BeHgSe2 [I-42d]; r²SCAN + SOC; relaxation-time-normalized electrical conductivity of the undoped crystal parallel to the a axis at 900 K: 0.0018 ×10¹⁸ per Ω m s; undoped electrical conductivity over relaxation time along the c axis at 900 K: 0.0014 ×10¹⁸ per Ω m s
In8Cu2AuPd [I4/mmm]; MS-PBEl; mean density of states in a window of roughly ±0.4 eV centred on EF: 0.356 states/eV per atom
Sc2PbTe4 [Cmcm]; r²SCAN+rVV10; occupied Te 5s band center relative to the valence band maximum: -10.99 eV; Te 5p orbital occupancy per atom: 4.6; occupied Te 5p band center relative to the valence band maximum: -2.47 eV
In2AgSbO6 [R3]; r2SCAN meta-GGA; calculated Eg (nonpolar reference): 0.44 eV
CoZr3Ge2 [Pnma]; r2SCAN meta-GGA; shortest Co–Ge distance: 2.38 Å; shortest Zr–Co distance: 2.59 Å; shortest Zr–Ge distance: 2.77 Å
LiAg2Cu2 [Cmcm]; PET-MAD-S 1.6 (machine-learned potential) (remark: doubtful: the cell and its end members may not have kept one structure); enthalpy of mixing ΔH_mix from the I4/mmm end members Ag3Cu2 and Li3Cu2: -82.13 meV/atom
WVTe4 [Cmm2]; MACE-MPA-0 (machine-learned potential) (remark: doubtful: it includes the strain energy of another functional's geometry); ΔEf: -0.2 eV per atom
Ag2ZnS4C4N4 [C2/c]; r2SCAN meta-GGA; bandgap pressure coefficient αP: -5.5 meV/GPa; calculated slope of Eg versus the natural logarithm of volume: 0.05 eV; calculated hydrostatic deformation potential of the lowest direct gap (dE/d ln V): -0.03 eV; bulk modulus B: 10.0 GPa
LiK2Sb [Cmcm]; r2SCAN meta-GGA; calculated width of the largest electronic gap close to EF: 1.285 eV; calculated energy gap between occupied and unoccupied states: 1.285 eV
LiGdPdSn [F-43m]; HSE06 hybrid DFT; calculated band-gap energy: 0.5 eV
ZnIr3Y2 [R-3m]; r2SCAN meta-GGA; shear modulus: 62.9 GPa; Young's modulus: 168 GPa; Poisson's ratio: 0.34; ρ: 12.8 g/cc; bulk modulus B: 173 GPa; universal elastic anisotropy index: 0.66
cubic MnLaO3; r²SCAN+U; 5d-projected local density of states at the Fermi level per eV per lanthanum atom: 0.003; 4f-projected local density of states at the Fermi level per eV per lanthanum atom: 0.006; 3d-projected local density of states at the Fermi level per eV per manganese atom: 0.26; 2p-projected local density of states at the Fermi level per eV per oxygen atom: 0.062
Hf2Pd9Al [P4/mmm]; r2SCAN meta-GGA; volume: 15 Å³ per atom
AgCa [Cmcm], on the lattice of YAg; PET-OMAD-S (machine-learned potential); min. optical phonon freq. at Γ (imag. as negative): 83.94 cm^-1
AuCa2O2Br [R-3m], -3% biaxial strain in the (0001) plane; HSE06 hybrid DFT; volume: 19 Å³ per atom
CaMgHfZrN4 [P2/m]; DFT (PBEsol); aggregate compressional wave velocity VP: 7.306 km/s; polycrystalline transverse sound velocity: 4.430 km/s; θD^el: 634.0 K